{"compound": "Be2Cl3H", "space_group": "No. 5", "method": "r2SCAN+rVV10", "magnetic moment per formula unit [μB]": 0.00}
{"compound": "AgAs3Sn2", "space_group": "No. 9", "method": "r2SCAN+rVV10", "total magnetic moment per formula unit [μB]": 0.00}
{"compound": "AgSe2Tm", "space_group": "No. 113", "method": "MGGAC", "remark": "other calculations of this phase find no net moment", "total magnetic moment [μB per formula unit]": 1.99}
{"compound": "Ni4YZn", "space_group": "No. 187", "method": "DFT (r2SCAN)", "remark": "the magnetic order is undecided", "total magnetic moment per formula unit [μB]": 0.23}
{"compound": "orthorhombic silicon disulfide", "method": "DFT (r2SCAN)", "total spin moment per formula unit [μB]": 0.00}
{"compound": "Bi2CuFeO6", "space_group": "No. 146", "method": "r2SCAN+U", "total spin moment [μB/formula unit]": 3.0}
{"compound": "AgInP2Se6", "space_group": "No. 163", "method": "DFT-PBE", "magnetic moment [μB/formula unit]": 0.00}
{"compound": "C4F6Hg", "space_group": "No. 2", "method": "r2SCAN+D4", "magnetic moment [μB per formula unit]": 0.00}
{"compound": "AlCLi", "space_group": "No. 216", "method": "r2SCAN+rVV10", "magnetic moment per formula unit [μB]": 0.00}
{"compound": "anti-ThCr2Si2-type BiGd2O2", "method": "SOGGA", "remark": "other calculations of this phase find no net moment", "total spin moment [μB/formula unit]": 13.96}
{"compound": "AlFe2Hf", "space_group": "No. 221", "method": "DFT-PBEsol", "magnetic moment per formula unit [μB]": 0.27}
{"compound": "NaCrS2 (sodium chromium disulfide)", "space_group": "No. 227", "method": "r2SCAN+rVV10", "net moment per formula unit [μB]": 3.0}
{"compound": "BrCaSi", "space_group": "No. 164", "method": "r2SCAN+rVV10", "net magnetic moment [μB/formula unit]": 0.00}
{"compound": "Mn2P2Pa", "space_group": "No. 139", "method": "DFT (r2SCAN)", "magnetic moment [μB/formula unit]": 0.00}
{"compound": "HgSiSb2", "space_group": "I-42d", "method": "HSE06+D3", "net magnetic moment [μB per formula unit]": 0.00}
{"compound": "Mn3Mo2Si", "space_group": "No. 166", "method": "DFT (r2SCAN)", "magnetic moment per formula unit [μB]": 0.00}
{"compound": "IrO6Sr4", "space_group": "No. 167", "method": "DFT (r2SCAN)", "remark": "the magnetic order is undecided", "total magnetic moment [μB/formula unit]": 1.00}
{"compound": "CoFe5MnNi5", "space_group": "No. 8", "method": "DFT (r2SCAN)", "remark": "another spin order may be lower", "net moment per formula unit [μB]": 23.34}
{"compound": "Ag2ZnI4 (silver tetraiodozincate)", "space_group": "No. 70", "method": "r2SCAN+D4", "total magnetic moment per formula unit [μB]": 0.00}
{"compound": "Na2VF6", "space_group": "P-31m", "method": "r2SCAN+U", "remark": "the magnetic order is undecided", "net magnetic moment [μB/formula unit]": 1.00}
{"compound": "SiU2", "space_group": "No. 63", "method": "DFT (r2SCAN)", "total magnetic moment [μB per formula unit]": 0.1}
{"compound": "MoReTe4", "space_group": "No. 187", "method": "r2SCAN+rVV10", "remark": "another spin order may be lower", "magnetic moment per formula unit [μB]": 1.00}
{"compound": "B4Mn3", "space_group": "No. 71", "method": "revTPSS", "total magnetic moment per formula unit [μ_B]": 2.16}
{"compound": "blythite (Mn5O12Si3)", "method": "r2SCAN+rVV10", "total magnetic moment [μB per formula unit]": 23.0}